Calculated properties

Crystal, Space group, Functional, Result
1T-TaS2, P-3m1, rev-vdW-DF2, unit cell volume 57.26 Å³; number of formula units Z 1
NbTeS₄, #12, HSE06+D3(BJ), cell volume V (Z = 2) 248.1 Å³; volume per atom 20.67 Å³
Cd₂ZnTe₂Se, #8, r²SCAN, cell volume V (Z = 2) 367.9 Å³
Ge2C3, C2/m, HSE12, volume of the unit cell (Z = 4) 213.1 Å³; volume per atom 10.65 Å³
Te₂Ta₂O₉, #43, MACE-MPA-0 (machine-learned potential), unit-cell volume 1601 Å³; number of formula units Z 8
MgCu₂TiTe₄, #82, MS2, unit-cell volume (Z = 2) 448.5 Å³
Nb₂V₃Fe, #166, SevenNet-0 (machine-learned potential), unit-cell volume (hexagonal axes) 262.5 Å³; number of atoms in the cell 18
RbScZnBr6, P312, r²SCAN, cell volume V (9 atoms) 312.0 Å³
RhNi, R-3m, MACE-MPA-0 (machine-learned potential), cell volume (hexagonal axes) 77.18 Å³; number of formula units Z 3; volume per atom 12.86 Å³
Ta₂PdAu₃, #99, AM05, unit cell volume 98.77 Å³; number of formula units Z 1
CuBO2, I-42d, MACE-MPA-0 (machine-learned potential), cell volume (16 atoms) 135.3 Å³
Hg₂ZnSe₃, #156, Stillinger-Weber (force field), cell volume V (Z = 1) 157.0 Å³
AlSb, F-43m, LDA, cell volume 230.7 Å³; number of formula units Z 4
V₃Si₂O₈, #5, r2SCAN+U, cell volume V 524.7 Å³; number of formula units Z 4
Ba₂O₃, #109, MACE-MPA-0 (machine-learned potential), conventional cell volume 391.0 Å³; number of atoms in the cell 20; volume per atom 19.55 Å³
wurtzite ZnS, P63mc, CHGNet 0.3.0 (machine-learned potential), unit cell volume (Z = 2) 81.13 Å³; volume per atom 20.28 Å³
SrMgScPt₂, #22, mBEEF, unit cell volume (Z = 4) 448.2 Å³
Sn₂GeSi₂CN₈, #6, LDA, unit cell volume 159.9 Å³; number of atoms in the cell 14; volume per atom 11.42 Å³
Cs₂ZnS₂, #72, GGA-PBEsol, volume of the unit cell (Z = 4) 621.5 Å³
Sn3S2Se4, Cm, MACE-MPA-0+D3(BJ) (machine-learned potential), cell volume V 441.5 Å³; number of atoms in the cell 18
Zn₄SnGeSi₂N₈, #1, PBE+D3, conventional cell volume 185.6 Å³; number of formula units Z 1; volume per atom 11.60 Å³
AuCl₃, #14, r²SCAN, unit-cell volume (Z = 4) 447.2 Å³; volume per atom 27.95 Å³
AgLi₂Sb, #225, PBE+D4, conventional cell volume 271.3 Å³; number of formula units Z 4
AlIn₂N₃, #36, GGA-PBE, unit cell volume (Z = 4) 334.4 Å³
Lu₃Al, #221, PET-OMAD-S (machine-learned potential), cell volume V (4 atoms) 95.79 Å³
BAlSb₂, #115, PET-OMat-S (machine-learned potential), unit cell volume 96.49 Å³; number of atoms in the cell 4
SnZnO₂, #129, LDA, unit cell volume (Z = 2) 113.6 Å³
Ta₂Si₂C₃P₂, #164, r2SCAN+rVV10, cell volume 116.3 Å³; number of formula units Z 1
KY₂CuO₄, #164, r2SCAN+U, conventional cell volume 125.4 Å³; number of atoms in the cell 8
PbZn₃Te₄, #160, HSE06, "unit cell volume (hexagonal axes, 24 atoms) 786.3 Å³"
Hf₂V, #164, GGA-PBE, conventional cell volume (Z = 2) 118.1 Å³
AgAlSeTe, #9, mBEEF, volume of the unit cell 442.2 Å³; number of formula units Z 4